formula, symmetry, case, method, remark, result
TlRuBrCl6, P1, -, r²SCAN+rVV10, -, zz component of the Br electric-field-gradient tensor in its principal axis system 117 ×10²¹ V/m²; asymmetry parameter η of the Br EFG tensor 0.10; Br quadrupolar coupling constant C_Q (absolute value) 870 MHz; frequency of the uppermost Br NQR line 436 MHz
BaNi2Al5 intermetallic, Immm, -, r2SCAN meta-GGA, -, C11 162 GPa; C12 50.6 GPa; C13 23.9 GPa; C22 170 GPa; C23 46.7 GPa; C33 110 GPa
CaAl2O4 (monocalcium aluminate), P63, holes, r²SCAN + spin-orbit coupling, -, "S (300 K, doping 1e+18 cm⁻³) 644 μV/K; S (300 K, doping 1e+19 cm⁻³) 447 μV/K; S (300 K, doping 1e+20 cm⁻³) 252 μV/K; S (300 K, doping 1e+21 cm⁻³) 81 μV/K"
Sn2O3, P21/c, -, r2SCAN meta-GGA, -, static k value 17.3
Ag5ZnGa2, Pbam, -, r2SCAN meta-GGA, -, density of states at the Fermi level 0.28 per eV per atom
PdSnS, Pca21, at 300 K, r2SCAN meta-GGA, -, frequency below which phonons contribute 50% of κ_L 48 1/cm; frequency below which phonons contribute 90% of κ_L 90 1/cm
chromium germanium carbide MAX phase, -, -, HSE06+D3, in its own antiferromagnetic order, net magnetic moment μ 0.00 Bohr magnetons per atom
Na2In2Bi2Sb5As, Pm, -, r2SCAN meta-GGA, -, net magnetic moment μ 0.00 Bohr magnetons per atom